First-principles data

According to r2SCAN meta-GGA, FeCo3 in Fm-3m has a Fe 3d partial density of states at the Fermi level per eV per Fe atom of 0.59 and a Co 3d partial density of states at the Fermi level per eV per Co atom of 0.85.
At the r2SCAN meta-GGA level, hexagonal Ta2BSb in P6_3/mmc shows an asymmetry parameter η of the Sb EFG tensor of 0.00, a Sb quadrupolar coupling constant CQ (absolute value) of 143 MHz and a highest Sb NQR frequency of 43.0 MHz.
According to GFN1-xTB (tight binding), rhombohedral Pb2SeTe in R-3m (+3% (0001) biaxial strain) has a volume per atom of 28.4 Å³/atom.
At the r2SCAN meta-GGA level, the (100) surface of Mo2MnB2 in P4/mbm (ending in half a plane of Mn over B) shows a direction-averaged surface stress (tensile positive) of 2.8 N/m.
According to r2SCAN meta-GGA, tetragonal SrYPd2 in P4/mmm has a reflectivity for light of wavelength 450 nm of 40 %, a reflectivity for light of wavelength 550 nm of 57 %, a reflectivity for light of wavelength 633 nm of 59 % and a reflectivity for light of wavelength 650 nm of 59 %.
At the N12 level, rhombohedral Sr2AuP in R3m shows a me* of 0.38 m_0.
At the r²SCAN+rVV10 level, trigonal NaCuZrCl6 in P-31c shows a me* of 9.30 m_0.
According to r²SCAN + spin-orbit coupling, electrons in monoclinic Ca3N2 (tricalcium dinitride) in C2/m has a (S²σ/τ)_max at T = 300 K subject to abs(S) ≥ 100 μV/K of 2.3 ×10¹⁰ W/(m K² s).